DFT (PBEsol) run on LaCaNi4In2 [P-6m2] finished: unit cell volume = 153.7 Å³, number of atoms in the cell = 8